Within DFT-HSE06, holes in DyMoB4 (Pbam) is found to have a Seebeck coefficient at 300 K and a carrier concentration of 1e+18 cm⁻³ of 567 μV/K, a Seebeck coefficient at 300 K and a carrier concentration of 1e+19 cm⁻³ of 370 μV/K, a Seebeck coefficient at 300 K and a carrier concentration of 1e+20 cm⁻³ of 180 μV/K and a Seebeck coefficient at 300 K and a carrier concentration of 1e+21 cm⁻³ of 28 μV/K.

Within r2SCAN with HSE06 band edges, interstitial iron (Fe_{i}) in rhombohedral TiBaO3 is found to have an unpaired-electron count n_unp at a net charge of +4 of 4, an unpaired-electron count n_unp at a net charge of +3 of 3, an unpaired-electron count n_unp at a net charge of +2 of 2 and an unpaired-electron count n_unp at a net charge of +1 of 1.

IrCa3O6 (R-3, no. 148) (temp. 300 K) was studied in DFT-r2SCAN, where its a-axis lattice thermal conductivity of a single 100 nm grain equals 4.5 W m-1 K-1, its lattice thermal conductivity along the b axis within a single 100 nm grain equals 4.5 W m-1 K-1 and its intragrain lattice thermal conductivity along c for a grain size of 100 nm equals 4.0 W m-1 K-1.

GaAlIn2Te4 (I-42m, no. 121) was studied in DFT-HSE06, where its theoretical electronic band gap equals 0.25 eV.

Within DFT-HSE06, a platinum atom occupying a lanthanum site (PtLa) in amorphous O-La (40 at.% La, balance O) (site-averaged) (remark: this method failed its lab check; a learned potential made the glass) is found to have a trap level Et − Ev (2-/3-) of 2.29 eV, a trap depth Ec − Et (2-/3-) of 2.46 eV, a trap level Et − Ev (1+/1-) of 1.65 eV, a trap depth Ec − Et (1+/1-) of 3.09 eV, a trap level Et − Ev (1-/3-) of 2.70 eV and a trap depth Ec − Et (1-/3-) of 2.05 eV.

Au4Cu4Ge (I4/mmm, no. 139) was studied in DFT-r2SCAN, where its compression modulus equals 140 GPa.

RbLiCrO4 (P63) was studied in DFT-r2SCAN, where its conduction-band Fröhlich electron–phonon coupling constant equals 11.6 and its average LO phonon energy equals 40 meV.

InCuCs2Cl6 (Fm-3m, no. 225) was studied in DFT-HSE06 (remark: without LO-TO splitting), where its ω_max(Γ) equals 267 1/cm.

Within DFT (LDA), beta1-AlCu3 is found to have a D(E) averaged from about 0.2 eV below to about 0.2 eV above EF of 0.258 states/eV per atom and a Fermi velocity averaged over the Fermi surface of 12.01 10⁵ m/s.

Within r2SCAN+rVV10, trigonal SiO2(10-10) grown on WS2(0001) is found to have a shortest interatomic distance across the interface of 2.45 Å.

In3Ba8 (Pm-3m, no. 221) was studied in DFT-r2SCAN, where its closest Ba–In contact distance equals 3.63 Å.

The bromine vacancy (VBr) in Rb3Cs2Br5 (C2/m, no. 12) (2d (0, 0.5, 0.5), growth limit minimizing the defect's ΔHf) was studied in r2SCAN+rVV10 with HSE06 band edges, where its defect formation energy at mid-gap equals -1.94 eV.

ScAlN2 (Pmc21) was studied in DFT-r2SCAN (remark: doubtful: it relaxed to a cell whose proportions differ from the given one's by over 8%), where its CBM effective mass equals 2.54 m₀.

Within DFT-r2SCAN, Al2B3N5 (R3m, no. 160) (under biaxial strain of -0.75% in the (0001) plane) is found to have an E(ε) − E(0) of 1.852 meV atom⁻¹ and an average in-plane stress (σxx + σyy)/2 (tensile > 0) of -5.235 GPa.

TaTlCs2O4 (Imm2, no. 44) was studied in DFT-r2SCAN, where its 5p orbital population per Cs atom (occupied states) equals 5.9, its occupied Cs 5p band center relative to the valence band maximum equals -6.88 eV, its 6s orbital population per Tl atom (occupied states) equals 1.7, its occupied Tl 6s band center relative to the valence band maximum equals -3.09 eV, its 6p orbital population per Tl atom (occupied states) equals 0.8 and its occupied Tl 6p band center relative to the valence band maximum equals -2.19 eV.

Within DFT-HSE06, Re3Ba5O15Br (P6_3cm, no. 185) is found to have an ε∞ of 3.51, a refractive index (RI) of 1.87, a Δn of 0.057, a reflectance in the transparent region below the gap of 0.092 and a clamped-ion polarisability of 44.7 Å³ per formula unit.

ZnTe (P6_422, no. 181) (+2.25% [0001] uniaxial strain) was studied in DFT-HSE06, where its lowest zone-centre optic mode frequency (negative when imaginary) equals 50.26 1/cm.

Within r2SCAN+rVV10, Ba2Au2Sb (C2/m) is found to have a Ba 5d PDOS at EF (states/eV/Ba atom) of 0.39, an Au 5d PDOS at EF (states/eV/Au atom) of 0.047, a Sb 5s PDOS at EF (states/eV/Sb atom) of 0.022 and a Sb 5p PDOS at EF (states/eV/Sb atom) of 0.47.

SnLa2SrO6 (R-3, no. 148) was studied in DFT-r2SCAN, where its u_rms of O along c at 298 K equals 0.112 Å and its rms thermal displacement of O atoms normal to the c axis at 298 K equals 0.095 Å.

The (111) facet of cubic Laves phase Pd2Sr (terminated by half a plane of Pd, with Sr beneath) was studied in DFT-r2SCAN, where its directionally averaged tensile surface stress equals 2.2 N/m.

Within DFT-r2SCAN, InAu6Y2 (C2/m, no. 12) is found to have a theoretical electronic band gap of 0.00 eV.

Within DFT-HSE06, C12H11N5O (P21) is found to have a theoretical minimum direct energy gap of 3.40 eV and a theoretical band gap including spin-orbit coupling of 3.37 eV.

Within DFT-r2SCAN, ZnNd2BaO5 (I4/mcm, no. 140) (temp. 300 K) is found to have an a-axis lattice thermal conductivity of a single 100 nm grain of 2.4 W m-1 K-1, a lattice thermal conductivity along the b axis within a single 100 nm grain of 2.4 W m-1 K-1 and an intragrain lattice thermal conductivity along c for a grain size of 100 nm of 2.5 W m-1 K-1.

Within DFT-r2SCAN, BiIn3Mg2 (P-1, no. 2) is found to have a mean Bader atomic volume of magnesium of 8.2 Å3, a mean Bader atomic volume of indium of 30.7 Å3 and a mean Bader atomic volume of bismuth of 48.1 Å3.

La3PO3 (C2/m) was studied in DFT-r2SCAN, where its elastic stiffness constant C44 equals 31.3 GPa, its elastic stiffness constant C55 equals 37.0 GPa, its elastic stiffness constant C66 equals 13.5 GPa, its elastic stiffness constant C15 equals -14.3 GPa, its elastic stiffness constant C25 equals -6.0 GPa and its elastic stiffness constant C35 equals 3.3 GPa.

Within DFT-r2SCAN, CuRu2Y4 (R-3m, no. 166) is found to have a 450 nm reflectance of 49 %, a 550 nm reflectance of 56 %, a 633 nm reflectance of 58 % and a 650 nm reflectance of 58 %.

Within DFT-r2SCAN, CaK2Cl4 (I4/mmm, no. 139) is found to have a CBM effective mass of 0.47 m₀.

LiNa4Br5 (R-3m, no. 166) was studied in r2SCAN+rVV10, where its splitting of the top two valence bands equals 0.00 eV.

Within r2SCAN+U, CoBaF5 (P2_12_12_1, no. 19) is found to have an antiferromagnetic ordering temperature of 19 K, a mean-field transition temperature TMF of 108 K and a θCW of -111 K.

the LaInO3–Ba0.5Sr0.5ZrO3 heterointerface on LaInO3(001) was studied in a dielectric-dependent hybrid + SOC (remark: this method failed a lab check: barrier for electrons), where its CBO (Ba0.5Sr0.5ZrO3 relative to LaInO3) equals 0.206 eV.

MgSe2(110) on a cubic ZnS(110) substrate was studied in r2SCAN+rVV10 with HSE06 band edges, where its VBO (MgSe2 relative to ZnS) equals 0.566 eV and its CBO (MgSe2 relative to ZnS) equals -0.172 eV.

Within DFT-r2SCAN, CrNbHf (Imma, no. 74) is found to have a total magnetic moment per atom of 0.00 Bohr magnetons per atom.